Nd2NiMnO6 (P21/c) by r2SCAN+U (remark: 4f moments left out) => net moment 5.0 μB/formula unit
Nb5V (C2/m, no. 12) by DFT-r2SCAN => total magnetic moment per formula unit 0.00 Bohr magnetons
IrCo4Pt (P-3m1, no. 164) by DFT-r2SCAN (remark: another spin order may be lower) => magnetic moment 8.42 μB/formula unit
SnICl (P4/nmm, no. 129) by r2SCAN+rVV10 => total magnetic moment per formula unit 0.00 Bohr magnetons
LiFeO3 (R-3, no. 148) by BEEF-vdW => total spin moment per formula unit 0.00 μB
MnPd5Ag2 (I4/mmm) by DFT-r2SCAN => total spin moment 5.11 μB per formula unit
SrMg2Br6 (P-31m, no. 162) by DFT-r2SCAN => total spin moment 0.00 μB per formula unit
Cd3PI2Br (Pm, no. 6) by HSE06+D3 => magnetic moment 0.00 μB per formula unit
VNiZn2 (P4/mmm, no. 123) by DFT-r2SCAN => total moment μ_tot 0.00 μB per formula unit
MgAg5Al2 (I4/mmm, no. 139) by DFT-r2SCAN => net magnetic moment 0.00 μB/formula unit
Ni2TeS2 (P-1, no. 2) by r2SCAN+rVV10 => total magnetic moment per formula unit 0.22 μB
Ca3InSn3 (C2/m) by r2SCAN+rVV10 => magnetic moment per formula unit 0.00 μB
Na2TeO3 (disodium tellurite) (P21/c, no. 14) by DFT-r2SCAN => total magnetic moment 0.00 μB per formula unit
Ni3SeO6 (P21/c, no. 14) by DFT-r2SCAN (remark: another spin order may be lower) => total magnetic moment 2.0 μB per formula unit
CsMgBi (P63/mmc, no. 194) by r2SCAN+rVV10 => magnetic moment per formula unit 0.00 μB
Co3Au7 (C2/m, no. 12) by r2SCAN-L (remark: another spin order may be lower) => total spin moment per formula unit 5.63 μB
sulvanite Cu3NbTe4 by r2SCAN+D4 => net moment 0.00 μB/formula unit
Ta2OsPdSn2 (P-4m2, no. 115) by r2SCAN+rVV10 => magnetic moment 0.00 μB/formula unit
CrCd3Te4 (P-43m, no. 215) by MGGAC (remark: another spin order may be lower) => total magnetic moment 4.00 μB per formula unit
OsHCl6 (P-1) by r2SCAN+rVV10 => total magnetic moment 0.00 μB/formula unit
zircon-type LuVO4 (I41/amd) by DFT-r2SCAN => total spin moment 0.00 μB per formula unit
LiSi2P3 (Imm2, no. 44) by HSE06+D3 => total magnetic moment per formula unit 0.00 Bohr magnetons
Fe6CoSb4 (P4/mmm, no. 123) by DFT-r2SCAN => magnetic moment per formula unit 18.31 μB
LaYNiS5 (Pmc21, no. 26) by r2SCAN+rVV10 => net magnetic moment 0.00 μB per formula unit